Compound	Space group	Case	Method	Result
monoclinic BaCu<sub>10</sub>P<sub>4</sub>	#12	-	r2SCAN	states at the Fermi level 0.23 per eV per atom
tetragonal SrAu<sub>3</sub>Ga<sub>4</sub>	#123	-	r2SCAN	states at the Fermi level per eV per atom of its element (Sr 4d) 0.36; states at the Fermi level per eV per atom of its element (Au 5d) 0.081; states at the Fermi level per eV per atom of its element (Ga 4s) 0.067; states at the Fermi level per eV per atom of its element (Ga 4p) 0.36
cristobalite-like GeSe2	I-42d	V on Ge's site	HSE06	zero phonon line (electron capture at charge 0) 1.39 eV; relaxation energy (electron capture at charge 0) 0.36 eV; mean phonon energy (electron capture at charge 0) 27 meV; lower bound on the Huang Rhys factor (electron capture at charge 0) 13.3; classical barrier to nonradiative capture (electron capture at charge 0) 0.75 eV; emission peak if radiative (electron capture at charge 0) 1.03 eV
hexagonal AgAu<sub>6</sub>Zn<sub>6</sub>	#191	-	r2SCAN	volume 16.2 Å³/atom
tetragonal SrRhSn	#129	neutral rhodium vacancy (V<sub>Rh</sub>), supercell size: 24 atoms	HSE06	density of states within about 0.4 eV of the Fermi level 0.527 states/eV per atom
tetragonal Nb<sub>3</sub>Te<sub>2</sub>	#139	-	r²SCAN+rVV10	rms displacement along one axis at 0 K (Nb) 0.036 Å; rms displacement along one axis at 0 K (Te) 0.036 Å
PdAs<sub>2</sub>/GaN(0001) Schottky junction	-	-	r2SCAN	interface energy 1.90 J/m²
HgZn10Tl	I41/amd	(210) surface	r2SCAN	surface energy 0.58 J/m2